Simulation summary

We ran r²SCAN+D4 on blue gold (AuIn2) and found that its unit cell volume is 280.1 Å³, its number of formula units Z is 4 and its volume per atom is 23.34 Å³. When O6Pb2SnZr in #25 is calculated with PET-OMAD-S+D3(BJ) (machine-learned potential), the volume of the unit cell is 137.7 Å³ and the number of formula units Z is 1. When spinel magnesium chromite is calculated with r²SCAN+rVV10, the unit cell volume is 574.6 Å³, the number of formula units Z is 8 and the volume per atom is 10.26 Å³. We ran r²SCAN+D3(BJ) on silver aluminate in #194 and found that its volume of the conventional unit cell is 87.03 Å³ and its number of atoms in the cell is 8. When Bi4PdPt in #123 is calculated with r²SCAN+rVV10, the volume of the unit cell (6 atoms) is 155.3 Å³. When Br2Ca2O in #65 is calculated with PBE, the cell volume is 241.3 Å³, the number of formula units Z is 2 and the volume per atom is 24.13 Å³. We ran r²SCAN+D4 on H8IrLi in #82 and found that its unit cell volume is 173.6 Å³ and its number of atoms in the cell is 20. When AsIn2PSe8 in #1 is calculated with rVV10, the cell volume (12 atoms) is 341.5 Å³ and the volume per atom is 28.46 Å³. We ran PET-OMat-S (machine-learned potential) on GeInTe3 in #11 and found that its unit cell volume (10 atoms) is 323.7 Å³ and its volume per atom is 32.37 Å³. When pyrite-type MnSe2 in Pa-3 is calculated with r²SCAN+rVV10, the cell volume V is 258.1 Å³ and the number of formula units Z is 4. We ran optB86b-vdW on Bi2S3Sb2 in #166 and found that its unit cell volume (hexagonal axes) is 575.2 Å³ and its number of formula units Z is 3. When orthorhombic sodium tetrafluoroborate is calculated with SevenNet-0+D3(BJ) (machine-learned potential), the cell volume is 287.0 Å³ and the number of formula units Z is 4.